Simulation summary

Task: estimate the DFT-r2SCAN result for Ti replacing Hf next to a Hf vacancy in o-HfO2 (space group Pca21) (remark: the host may rearrange around Ti_Hf–v_Hf(-1); Ti_Hf–v_Hf can rearrange into a lower defect).
Answer: charge-state transition level (−2/−1) referenced to the VBM 1.07 eV

Q: What does r2SCAN with spin–orbit coupling give for ZrTe5 (space group Cm) (remark: The undoped crystal's own electrons and holes change the coefficient by 10 μV/K or more up to 10¹⁸ per cm³ at 300 K, up to 10¹⁹ at 600 K and up to 10²⁰ at 900 K, and the second set's often at heavier doping and lower temperature too. Those values hang on the gap, and on giving electrons and holes the same relaxation time. r2SCAN usually makes a gap too narrow. HSE06 gives these bands a gap of 0.29 eV)?
A: The σ/τ (undoped, 300 K) is 0.040 ×10¹⁸ per Ω m s, the σ/τ (undoped, 600 K) is 0.94 ×10¹⁸ per Ω m s and the σ/τ (undoped, 900 K) is 3.5 ×10¹⁸ per Ω m s.

Task: estimate the DFT-r2SCAN result for Cr2MoSi (space group Ama2).
Answer: bulk modulus K 201 GPa

Task: estimate the r2SCAN+rVV10 result for C10H12CoNO7P (space group P-1).
Answer: bulk modulus K 28 GPa

Task: estimate the DFT-HSE06 result for BaFe2Cl8 (space group C2/c).
Answer: computed monolayer bandgap E_g 3.78 eV

Q: What does DFT-HSE06 give for B replacing Ga next to Cu replacing Ga in zinc blende GaAs?
A: The binding energy E_b (positive = bound) for Fermi energy at the valence band edge is 0.08 eV, the binding energy E_b (positive = bound) for Fermi energy at mid-gap is 0.04 eV, the binding energy E_b (positive = bound) for Fermi energy at the conduction band edge is 0.04 eV and the binding energy E_b (positive = bound) for neutral pair from neutral constituents is 0.08 eV.

Task: estimate the DFT-r2SCAN result for ScRu6Ga5 (space group Immm).
Answer: bulk modulus K 206 GPa

Task: estimate the DFT-r2SCAN result for 8H-ZnS.
Answer: mean linear expansion coefficient α at 100 K 2.3 ppm/°C, mean linear expansion coefficient α at 200 K 5.9 ppm/°C, mean linear expansion coefficient α at 300 K 7.1 ppm/°C, mean linear expansion coefficient α at 400 K 7.6 ppm/°C, mean linear expansion coefficient α at 500 K 7.9 ppm/°C and mean linear expansion coefficient α at 700 K 8.1 ppm/°C
When ZnS (zincblende, F-43m) is measured, the linear thermal expansion coefficient is 6.36 10⁻⁶/K (300 K).

Q: What does DFT-r2SCAN give for Ag2Rh2Ca5 (space group Cmce)?
A: The mean Bader charge on calcium atoms is 1.29 e, the mean Bader charge on rhodium atoms is -1.93 e and the mean Bader charge on silver atoms is -1.30 e.

Q: What does DFT-r2SCAN give for Ir3Cu (space group R-3m)?
A: The n(Ir 5d) per atom summed over filled states is 7.9, the Ir 5d-band center vs. E_F (occupied states) is -3.83 eV, the n(Cu 3d) per atom summed over filled states is 9.7 and the Cu 3d-band center vs. E_F (occupied states) is -2.93 eV.

Q: What does r2SCAN+rVV10 give for BiOCl(001) [P4/nmm] on top of MgRh2O4(100) [Fd-3m]?
A: The d_min (film–substrate) is 2.18 Å.

Task: estimate the r2SCAN+rVV10 result for Bi4YLa2Ca (space group P2/m).
Answer: electronic density of states at the Fermi level N(E_F) 0.47 per eV per atom

Q: What does DFT-r2SCAN give for InIr4La2Ge3 (space group P-4m2)?
A: The Drude plasma energy ħΩ_p is 3.78 eV, the Fermi velocity v_F (rms) is 4.21 ×10⁵ m/s, the bulk resistivity × electron mean free path is 15.5 ×10⁻¹⁶ Ω m², the minimum plasma frequency is 2.98 eV, the plasma frequency along the direction where it is highest is 4.13 eV and the resistivity scaling figure of merit ρλ for the best axis is 13.4 ×10⁻¹⁶ Ω m².

Q: What does DFT-r2SCAN give for InSr2Si2 (space group Cmmm)?
A: The shear modulus is 29.9 GPa, the elastic modulus (E) is 72.5 GPa, the Poisson coefficient is 0.21, the crystallographic density D_x is 4.20 g cm⁻³, the K is 40.9 GPa and the universal anisotropy factor A_U is 0.70.

Task: estimate the DFT-r2SCAN result for OsScPb2O6(11-2) surface (space group C2/m).
Answer: γ_surf 1.06 J/m²

Q: What does HSE06+D3(BJ) give for an atomically thin sheet of Ti2HfSe6 (space group P-31m) (2L)?
A: The surface ionization energy is 5.60 eV.

Task: estimate the r2SCAN with spin–orbit coupling result for Cs2AgAuBr2Cl4 (space group I4/mmm).
Answer: SOC-induced valence-band spin splitting 0.00 meV, α (VB spin splitting) 0.00 eV Å, conduction-band spin splitting 0.00 meV and spin-splitting coefficient α for conduction electrons 0.00 eV Å

Task: estimate the DFT-r2SCAN result for Mg3Li12Si4 (space group I-43d).
Answer: magnitude of the Mg quadrupole coupling constant 2.48 MHz, Mg NQR frequency ν_NQR (highest line) 0.745 MHz, electric field gradient (EFG) V_zz at silicon nuclei -0.74 ×10²¹ V/m² and electric field gradient asymmetry η at the silicon nucleus 0.00

Q: What does DFT-r2SCAN give for MgAgAu4Zn2 (space group R-3m)?
A: The electric field gradient (EFG) V_zz at magnesium nuclei is -0.06 ×10²¹ V/m², the electric field gradient asymmetry η at the magnesium nucleus is 0.00, the magnitude of the Mg quadrupole coupling constant is 0.305 MHz, the Mg NQR frequency ν_NQR (highest line) is 0.092 MHz and the electric field gradient asymmetry η at the silver nucleus is 0.00.

Task: estimate the r2SCAN+U result for Sr2ZrVO6 (space group P-1).
Answer: E_above_hull 20 meV per atom and crystallographic density D_x 5.41 g cm⁻³

Task: estimate the DFT-r2SCAN result for Au10Pt2La (space group Fmmm).
Answer: mean Bader charge on lanthanum atoms 1.87 e, mean Bader charge on platinum atoms -0.23 e and mean Bader charge on gold atoms -0.14 e

Q: What does DFT-r2SCAN give for ReZnRa2O6 (space group Fm-3m)?
A: The cell volume per atom is 13.9 Å3/atom.

Task: estimate the r2SCAN+U shifted to the HSE06 gap result for MoFeO4F (space group C2/c).
Answer: long-wavelength refractive index 1.99, ε_∞ 3.97, real refractive index (589 nm) 2.06, optical anisotropy Δn in the long-wavelength limit 0.114, birefringence at a wavelength of 589 nm 0.137 and Abbe value 19

Q: What does DFT-r2SCAN give for Sc2YSe (space group Cmcm)?
A: The electric field gradient (EFG) V_zz at selenium nuclei is -5.14 ×10²¹ V/m² and the electric field gradient asymmetry η at the selenium nucleus is 0.46.